| crystal | symmetry | theory | result |
|---|---|---|---|
| orthorhombic Sc3AlN4 | Cmmm | LDA | unit-cell volume 164.6 Å³; number of formula units Z 2; volume per atom 10.29 Å³ |
| tetragonal Mg5Cd3S8 | P-4 | SevenNet-0 (machine-learned potential) | unit-cell volume 387.4 Å³; number of formula units Z 1 |
| trigonal TiMoC | P3m1 | PET-OMat-S (machine-learned potential) | unit-cell volume (3 atoms) 38.04 Å³ |
| trigonal Nb2CoCuSn2 | P3m1 | PET-OMat-S (machine-learned potential) | unit-cell volume (Z = 1) 103.4 Å³ |
| Ba3PtS2 | Immm | r2SCAN+rVV10 | unit-cell volume (12 atoms) 388.4 Å³ |
| hexagonal In2PBr | P-6m2 | rev-vdW-DF2 | unit-cell volume (8 atoms) 287.3 Å³ |
| wurtzite indium antimonide | - | PBEsol | unit-cell volume (4 atoms) 138.6 Å³ |
| MgAl | Fd-3m | PET-MAD-S 1.6 (machine-learned potential) | unit-cell volume (Z = 16) 601.4 Å³ |